Calculated properties

C10H8B2N4F4 [C2/m] by r²SCAN + spin-orbit coupling -> r2SCAN band gap with spin-orbit coupling 1.66 eV
trigonal F₆KNaPb [No. 163] by r²SCAN + spin-orbit coupling -> r2SCAN band gap with spin-orbit coupling 4.57 eV
SbNSe [P21/c] by r²SCAN + spin-orbit coupling -> r2SCAN band gap with spin-orbit coupling 1.33 eV
trigonal AsCl₆HgK [No. 149] by r²SCAN + spin-orbit coupling -> r2SCAN band gap with spin-orbit coupling 3.01 eV
orthorhombic CsLaSe₃Zn [No. 63] by r²SCAN + spin-orbit coupling -> r2SCAN band gap with spin-orbit coupling 2.52 eV
trigonal Cr₂K₃O₈Rb [No. 164] by r²SCAN + spin-orbit coupling -> r2SCAN band gap with spin-orbit coupling 3.35 eV
rhombohedral Sc₂Se₃ [No. 167] by r²SCAN + spin-orbit coupling -> r2SCAN band gap with spin-orbit coupling 1.33 eV; vs experimental value: Sc2Se3 (Fddd): band gap 2.13 eV